Simulation summary

With HSE06 with spin–orbit coupling, we obtain for electrons in CeHf7O16 in P1 (remark: The electrons are so heavy that they may hop rather than move in bands, which the calculation assumes) a thermoelectric power (TEP) at room temperature with doping of 1e+18 per cubic centimetre of -808 μV/K, a thermoelectric power (TEP) at room temperature with doping of 1e+19 per cubic centimetre of -609 μV/K, a thermoelectric power (TEP) at room temperature with doping of 1e+20 per cubic centimetre of -411 μV/K and a thermoelectric power (TEP) at room temperature with doping of 1e+21 per cubic centimetre of -210 μV/K.
Calculations on spinel MgRh2O4 with r²SCAN yield an electron DOS effective mass of 2.2 m₀, a N_C (300 K) of 8e+19 cm⁻³, an energy separation to the next conduction band of 0.00 eV, a hole mass of 4.5 m₀, a valence band DOS mass of 11 m₀ and an effective density of states at the valence band edge at room temperature of 9.7e+20 cm⁻³.
Calculations on Ge2SeS3 in No. 8 with r2SCAN+rVV10 yield a vibrational Helmholtz energy A_vib at 50 K of 39 meV per atom, a vibrational Helmholtz energy A_vib at 100 K of 34 meV per atom, a vibrational Helmholtz energy A_vib at 200 K of 15 meV per atom, a vibrational Helmholtz energy A_vib at 298 K of -15 meV per atom, a vibrational Helmholtz energy A_vib at 600 K of -145 meV per atom and a vibrational Helmholtz energy A_vib at 1000 K of -376 meV per atom.
With r2SCAN+U, we obtain for Sr3Fe2O8 in R-3m a spacing between the uppermost valence band and the next one of like spin of 0.90 eV.
Calculations on YNiIn in No. 189 with r²SCAN yield an electronic DOS in a window of about ±0.2 eV centered on the Fermi energy of 0.751 states/eV per atom.
With r2SCAN+rVV10 and r2SCAN, we obtain for ScInTe3 in Cmc21 a band center of the strongest IR absorption of 175 cm-1, an integrated molar absorption coefficient of the strongest IR band of 538 km/mol, a total infrared intensity of 1510 km/mol and an ω_LO,max of 241 cm-1.
Calculations on Cu3VTe4 (copper vanadium telluride) in No. 215 with HSE06 yield a theoretical smallest direct gap of 1.40 eV, a density of 5.85 g/cc and a signed distance to the hull of all other phases (positive above) of 57 meV per atom.
Calculations on K3AgGe4 in Pmmn with r²SCAN yield an atomic volume of 31 Å³/atom.